When CaSe2 [C2/m] is calculated with PBEsol, the Ca-site bond length averaged over the 6 nearest neighbours is 2.937 angstrom.